Computed values

crystal	symmetry	case	method	remark	result
NiMo2N3	P-31m	-	r²SCAN	-	largest atomic magnetic moment 1.34 μ_B; magnetisation μ0M 0.11 T; abs((N_↑ − N_↓)/(N_↑ + N_↓)) at EF 85 %; energy gain of the FM state over the most stable alternative spin configuration -56 meV per magnetic atom
FeRuO4	I41md	-	r²SCAN+U	-	max. phonon frequency 749 cm-1; phonon band centre 381 cm-1; Debye temp. (from avg. phonon frequency) 731 K; zero-point vibrational energy (ZPVE) 70.8 meV atom⁻¹; cv at 298 K 0.505 J/(g K)
BeCd4Te5	Imm2	-	r²SCAN+rVV10	-	bulk modulus B 45 GPa
AgNi4Ta	F-43m	-	r²SCAN	-	Fermi-level density of states 0.64 per eV per atom
chalcopyrite InAlAs2	I-42d	-	HSE06	-	theoretical minimum direct band gap 1.57 eV; crystallographic density Dx 4.76 g/cm3; signed distance to the hull of all other phases (positive above) 3 meV atom⁻¹
Zn2MgN2	P-3m1	interstitial zinc (Zn_i), chemical potentials set by the host's decomposition products	r²SCAN with HSE06 band edges	further charges may be stable	charge-state +2 formation energy (EF at the VB maximum) 0.89 eV; charge-state +1 formation energy (EF at the VB maximum) 2.33 eV; charge-state 0 formation energy (EF at the VB maximum) 3.77 eV
RuVTa	I4mm	-	r²SCAN + spin-orbit coupling	-	μ_orb of Ta (spins ∥ c) -0.001 μ_B; μ_orb of V (spins ∥ c) -0.020 μ_B; μ_orb of Ru (spins ∥ c) 0.006 μ_B; V orbital moment for magnetization along the a axis -0.019 μ_B; Ru orbital moment for magnetization along the a axis 0.008 μ_B
Zn3TlCs2F12	R-3m	-	r²SCAN	-	elastic constant C11 97.5 GPa; elastic constant C12 41.8 GPa; elastic constant C13 31.8 GPa; elastic constant C33 63.9 GPa; elastic constant C44 23.5 GPa; elastic constant C14 1.3 GPa
Ta3ZrC4	Pmmm	substitutional scandium on the zirconium site (Sc_Zr), site fraction 1/4	PET-MAD-S 1.6 (machine-learned potential)	-	substitution energy -0.12 eV
CaSn2S4	Ama2	-	r²SCAN+rVV10	-	Vzz(Ca) -2.35 ×10²¹ V/m²; ηQ(Ca) 0.23; magnitude of the Ca quadrupole coupling constant 2.32 MHz; highest nuclear quadrupole resonance frequency of calcium 0.494 MHz
V3Sn(100) (Pm-3n)/HfZrO4(001) (P21) [ferroelectric hafnia (100)]	-	-	r²SCAN+rVV10 with HSE06 band edges	this method failed a lab check: a barrier's change between two metals on one substrate	φBn 1.64 eV; φBp 4.08 eV
LaAg3Sb2	P4/nmm	-	r²SCAN+rVV10	-	crystallographic density Dx 8.38 g/cm3; signed distance to the hull of all other phases (positive above) 22 meV atom⁻¹; atomisation energy per atom 3.77 eV/atom; density of states at the Fermi energy 0.18 per eV per atom
SrGa4(112) (I4/mmm)/HfRu(100) (Pm-3m) stack	-	-	r²SCAN+rVV10	-	work of separation (WoS) 3.73 J m-2; minimum interfacial distance 2.53 Å; contact potential difference Φ(SrGa4) − Φ(HfRu) -0.16 eV
MoRh3 on Ge(001)	-	-	r²SCAN	-	γ_int 0.00 J m-2
GaZnCu4TiSc	P4/mmm	-	r²SCAN	-	average Bader volume per Sc atom 10.3 Å3; average Bader volume per Ti atom 10.1 Å3; average Bader volume per Cu atom 14.9 Å3; average Bader volume per Zn atom 13.4 Å3; average Bader volume per Ga atom 16.4 Å3
GaSr2BaO4F	I4/mcm	self-trapped hole	r²SCAN	-	self-trapping energy EST 0.75 eV; energy level above the valence band maximum 2.00 eV; structural distortion energy ΔE_dist 1.25 eV
C16H13ClO2	P21	-	r²SCAN+rVV10	-	Vzz(Cl) 34.5 ×10²¹ V/m²; ηQ(Cl) 0.11; magnitude of the Cl quadrupole coupling constant 68.1 MHz; highest nuclear quadrupole resonance frequency of chlorine 34.1 MHz
InAgMg3	Pm-3m	neutral silver-on-indium antisite defect (Ag_In), simulation box of 30 atoms	LDA	-	DOS within ~0.4 eV of EF 0.320 states/eV per atom
CuAuLaCa	P3m1	-	r²SCAN	-	DOS within ~0.2 eV of EF 0.885 states/eV per atom; mean carrier speed at the Fermi energy 2.979 10⁵ m/s; directionally averaged bare plasma frequency 3.428 eV; in-plane Drude plasma frequency 3.324 eV; ωp ∥ c 3.627 eV; ⟨ρλ⟩ (orientational average) 16.11 10⁻¹⁶ Ω m²
Cr3Mg2O8	P-1	-	r²SCAN+U	-	hull distance 88 meV atom⁻¹; crystallographic density Dx 4.13 g/cm3
CuSrF6	P-1	-	r²SCAN	-	elastic constant C44 36.0 GPa; elastic constant C55 28.5 GPa; elastic constant C66 26.8 GPa; elastic constant C14 13.0 GPa; elastic constant C15 -1.1 GPa; elastic constant C16 0.1 GPa
FeSb2F8	P-1	-	r²SCAN+U+rVV10 and HSE06	-	wavenumber of the highest-lying longitudinal polar phonon 602 cm-1
Bi2Sr2Ra	P-3m1	-	r²SCAN+rVV10	-	effective mass of electrons in the (001) plane 0.15 m_0; me* along c 0.12 m_0
Sr2P6O17	P21	-	r²SCAN	-	Froehlich coupling parameter of the electron polaron 2.94; electron polaron binding energy Ep 172 meV; conduction-band polaron mass 0.96 m_0; average longitudinal optical (LO) phonon energy 56 meV